With DFT-r2SCAN, we obtain for Ba8RhCuAu2 (P2/m) an E_above_hull of 22 meV per atom, a cohesive energy (E$_{coh}$) of 3.05 eV per atom, an electronic density of states at the Fermi level N(E$_{F}$) of 0.61 per eV per atom, a Sommerfeld parameter γ from the bare DOS at E$_{F}$ of 17.3 mJ/(mol K²), a ρ$_{calc}$ of 4.93 g/cm^3 and a spin-orbit-corrected formation energy per atom of -0.339 eV per atom. Calculations on Cu3Sn (P63/mmc) with DFT-r2SCAN yield a mass-specific heat capacity at 300 K of 0.326 J/g·K and a molar electronic heat capacity C$_{e}$ of 0.8 J/(mol K). With DFT-r2SCAN, we obtain for triclinic Hf$_{7}$ZrO$_{16}$ (P1, No. 1) a heat capacity at 50 K and constant volume of 62 J/(mol K), a heat capacity at 100 K and constant volume of 175 J/(mol K), a heat capacity at 200 K and constant volume of 353 J/(mol K), a heat capacity at 298 K and constant volume of 451 J/(mol K), a heat capacity at 600 K and constant volume of 552 J/(mol K) and a heat capacity at 1000 K and constant volume of 581 J/(mol K). With PBEsol+DMFT, we obtain for trigonal W$_{4}$V$_{2}$CN (P$\bar{3}$m1, No. 164) (in the unit cell of Ti$_{4}$V$_{2}$CN) a coefficient of the T-linear term in the electronic heat capacity of 22.672 mJ/(mol K²). Calculations on hexagonal barium ruthenate (BaRuO3) (P6$_{3}$mc, No. 186) (+3% (10$\bar{1}$0) biaxial strain, out-of-plane dimension fixed) with PBEsol+DMFT yield a coefficient of the T-linear term in the electronic heat capacity of 17.175 mJ/(mol K²). Calculations on orthorhombic TlBa$_{2}$F$_{8}$ (Imm2, No. 44) with DFT-r2SCAN yield an E_above_hull of 71 meV per atom, a cohesive energy (E$_{coh}$) of 4.20 eV per atom, an electronic density of states at the Fermi level N(E$_{F}$) of 0.47 per eV per atom, a Sommerfeld parameter γ from the bare DOS at E$_{F}$ of 12.1 mJ/(mol K²), a ρ$_{calc}$ of 6.29 g/cm^3 and a spin-orbit-corrected formation energy per atom of -2.991 eV per atom. With DFT-r2SCAN, we obtain for tetragonal Sr$_{2}$Ag$_{3}$Zn$_{4}$Sn (P$\bar{4}$m2, No. 115) an E_above_hull of 80 meV per atom, a cohesive energy (E$_{coh}$) of 2.39 eV per atom, an electronic density of states at the Fermi level N(E$_{F}$) of 0.51 per eV per atom, a Sommerfeld parameter γ from the bare DOS at E$_{F}$ of 11.9 mJ/(mol K²), a ρ$_{calc}$ of 6.60 g/cm^3 and a spin-orbit-corrected formation energy per atom of -0.256 eV per atom. Calculations on Ti2NbC (C2/m) with DFT-r2SCAN yield a heat capacity at 50 K and constant volume of 13.6 J/(mol K), a heat capacity at 100 K and constant volume of 37.6 J/(mol K), a heat capacity at 200 K and constant volume of 66.4 J/(mol K), a heat capacity at 298 K and constant volume of 80.0 J/(mol K), a heat capacity at 600 K and constant volume of 93.6 J/(mol K) and a heat capacity at 1000 K and constant volume of 97.6 J/(mol K). With DFT-r2SCAN, we obtain for orthorhombic LaYPtCu (Amm2, No. 38) an E_above_hull of 39 meV per atom, a cohesive energy (E$_{coh}$) of 5.16 eV per atom, an electronic density of states at the Fermi level N(E$_{F}$) of 0.75 per eV per atom, a Sommerfeld parameter γ from the bare DOS at E$_{F}$ of 7.08 mJ/(mol K²), a ρ$_{calc}$ of 8.58 g/cm^3 and a spin-orbit-corrected formation energy per atom of -0.737 eV per atom. With DFT-r2SCAN, we obtain for tetragonal Zr$_{4}$MnBi$_{2}$ (I4/mcm, No. 140) an E_above_hull of 0.0 meV per atom, a cohesive energy (E$_{coh}$) of 4.77 eV per atom, an electronic density of states at the Fermi level N(E$_{F}$) of 0.41 per eV per atom, a Sommerfeld parameter γ from the bare DOS at E$_{F}$ of 6.86 mJ/(mol K²), a ρ$_{calc}$ of 8.32 g/cm^3 and a spin-orbit-corrected formation energy per atom of -0.385 eV per atom. With PBEsol+DMFT, we obtain for Co3PtSe4S4 (C2/m) a coefficient of the T-linear term in the electronic heat capacity of 14.98 mJ/(mol K²). With PET-OMAD-S (machine-learned potential), we obtain for rhombohedral Ba$_{2}$SrB$_{2}$O$_{6}$ (R$\bar{3}$m, No. 166) a frequency of the lowest Γ-point optical mode (negative values denote imaginary frequencies) of 76.29 1/cm, a linear CTE α$_{avg}$ (300 K) of 8.971 ppm/K, a mean Gruneisen parameter ⟨γ⟩ (300 K) of 1.003, a Cp (300 K) of 199.4 J/(mol K) and an absolute entropy at 298.15 K of 252.3 J/(mol K). Calculations on orthorhombic GeBrF (Pna2$_{1}$, No. 33) with r2SCAN+rVV10, harmonic yield an upper bound over lower bound of the lowest forbidden phonon frequency range (DFT-r2SCAN, 1 if there is none) of 1.27, a zero-point energy E$_{ZP}$ from r2SCAN phonons of 29.8 meV per atom and a harmonic vibrational entropy at 298 K from r2SCAN of 119.7 J/(mol K). With r2SCAN+rVV10, we obtain for trigonal CaMn$_{2}$Sb$_{2}$ (P$\bar{3}$m1, No. 164) an entropy of lattice vibrations at 50 K of 24.5 J/(mol K), an entropy of lattice vibrations at 100 K of 71.5 J/(mol K), an entropy of lattice vibrations at 200 K of 143.5 J/(mol K), an entropy of lattice vibrations at 298 K of 190.0 J/(mol K), an entropy of lattice vibrations at 600 K of 275.5 J/(mol K) and an entropy of lattice vibrations at 1000 K of 338.5 J/(mol K). With DFT-r2SCAN, we obtain for Sr2PtZn3 (Fmmm) an E_above_hull of 23 meV per atom, a cohesive energy (E$_{coh}$) of 2.77 eV per atom, an electronic density of states at the Fermi level N(E$_{F}$) of 0.45 per eV per atom, a Sommerfeld parameter γ from the bare DOS at E$_{F}$ of 6.42 mJ/(mol K²), a ρ$_{calc}$ of 6.49 g/cm^3 and a spin-orbit-corrected formation energy per atom of -0.477 eV per atom. With PBEsol+DMFT, we obtain for orthorhombic VAl (Cmcm, No. 63) a coefficient of the T-linear term in the electronic heat capacity of 4.306 mJ/(mol K²).